Simulation summary

MoCoBa$_2$O$_6$ (space group Fm$\bar{3}$m) was studied in LDA+U (remark: other calculations of this phase find no net moment), where its magnetic moment equals 3.0 μB/formula unit.
Bi$_4$K$_3$As$_3$ (space group P$\bar{3}$) was studied in GGA-PBE, where its net magnetic moment equals 0.00 μB/formula unit.
Within r²SCAN, IrCoTi$_2$Li$_2$Si$_2$ (space group I$\bar{4}$2d) is found to have a magnetic moment of 0.00 μB/formula unit.
Within r²SCAN, Ni$_3$Sc$_7$P$_3$S$_5$ (space group R3m) is found to have a total magnetic moment of 0.00 μB/formula unit.
Within r²SCAN, Mo$_3$Ge$_2$ (space group I4/mmm) is found to have a total magnetic moment of 0.00 μB/formula unit.
Within r²SCAN, Hf₅TlN₄ (space group R3̄m, rhombohedral) is found to have a magnetic moment per formula unit of 0.00 μB.
elpasolite Rb2KScF6 (space group Fm-3m) was studied in r²SCAN, where its total magnetization per formula unit equals 0.00 μB.
Ba2NiF6 (space group P-3m1) was studied in GGA-PBEsol (remark: other calculations of this phase find no net moment), where its net magnetic moment equals 2.00 μB/formula unit.
MoLi$_2$P$_5$O$_{15}$ (space group P2$_1$/m) was studied in r2SCAN+U+rVV10 (remark: the magnetic order is undecided), where its net magnetic moment equals 3.00 μB/formula unit.
FeOCl (space group Pmmn) was studied in LDA+U (remark: other calculations of this phase find no net moment), where its net magnetic moment equals 5.00 μB/formula unit.
Within RPBE, RuNbSr$_2$O$_6$ (space group I4/m) is found to have a net magnetic moment of 1.00 μB per formula unit.
BiPmO$_3$ (space group Cm) was studied in r²SCAN (remark: 4f moments left out), where its magnetic moment per formula unit equals 0.00 μB.
Within GGA-PBEsol, GdFe2 (space group Fd-3m) is found to have a magnetic moment per formula unit of 4.10 μB.
GaVO$_3$ (space group R$\bar{3}$) was studied in MS-B86bl (remark: other calculations of this phase find no net moment), where its total magnetic moment equals 2.0 μB per formula unit.
Hg$_2$AgPu$_5$ (space group Cmmm) was studied in r²SCAN, where its total magnetization per formula unit equals 31.17 μB.
Within r2SCAN+rVV10, Fe$_2$CeP$_2$ (space group I4/mmm) (remark: the magnetic order is undecided) is found to have a total spin moment of 0.2 μB/formula unit.